Simulation summary

Within r2SCAN, YZnGa (P63mc) (at 8 GPa) is found to have a volume change of -8.074 %.

Within r2SCAN, D022 TaPd3 (I4/mmm) (at 5 GPa) is found to have a volume change of -2.034 %.

palladium nickel silicide (PdNi2Si2) (I4/mmm) (at 4 GPa) was studied in r2SCAN, where its volume change equals -2.289 %.

1T-hafnium disulphide (at 6 GPa) was studied in r²SCAN+D3(BJ), where its volume change equals -10.85 %.

Within HSE06, Ga2Al3P2Sb3 (R3m) (at 3 GPa) is found to have a volume change of -4.101 %.